Calculated properties

[r2SCAN+U] Pu2Na2O7 in P2_1/m, #11: total magnetic moment = 0.00 μB per formula unit
[r2SCAN] Al2ZrSc2 in Cmcm, #63: total magnetic moment = 0.00 μB per formula unit
[r2SCAN] Bi3Pt2 in P6_3/mmc, #194: total magnetic moment = 0.00 μB per formula unit
[r2SCAN] Nb12InSnSi4C6 in P-6: total magnetic moment = 0.00 μB per formula unit
[r2SCAN] InMg6LiS8 in Fm-3m, #225: total magnetic moment = 0.00 μB per formula unit
[r2SCAN] zinc-blende CuCl in F-43m: total magnetic moment = 0.00 μB per formula unit
[r2SCAN+U] CoBaRbF6 in F-43m, #216: total magnetic moment = 0.00 μB per formula unit
[r2SCAN] CsF5 in I4/mmm: total magnetic moment = 0.00 μB per formula unit